First-principles data

crystal, method, remark, result
vertical WTeS/GeS heterostructure of monolayers, r²SCAN+rVV10, -, binding energy 18.6 meV/Å²; spacing 3.23 Å; interface dipole 0.0347 eV
vertical Bi2Te2Se/PtO2 heterostructure of monolayers, r²SCAN+rVV10, -, binding energy 15.85 meV/Å²; spacing 3.071 Å
vertical MoTe2/WTeS heterostructure of monolayers, r²SCAN+rVV10, -, binding energy 17.69 meV/Å²; spacing 3.602 Å; interface dipole -0.126 eV
SnS on MoTe2, r²SCAN+rVV10, -, binding energy 19.6 meV/Å²; spacing 3.57 Å; interface dipole 0.0223 eV
WTe2 on ZrS2, r²SCAN+rVV10, "unreliable, as it has next to no gap", binding energy 16.0 meV/Å²; spacing 3.56 Å; interface dipole -0.286 eV
vertical WTe2/PtS2 heterostructure of monolayers, r²SCAN+rVV10, -, binding energy 16.27 meV/Å²; spacing 3.602 Å; interface dipole -0.209 eV
vertical GeSe/HgI2 heterostructure of monolayers, r²SCAN+rVV10, -, binding energy 12.72 meV/Å²; spacing 3.431 Å; interface dipole 0.011 eV
vertical PbO/GeH heterostructure of monolayers, r²SCAN+rVV10, -, binding energy 7.23 meV/Å²; spacing 2.90 Å; interface dipole -0.0324 eV
Mo0.5W0.5S2 on ZrSeS, r²SCAN+rVV10, -, binding energy 15.77 meV/Å²; spacing 3.325 Å; interface dipole -0.054 eV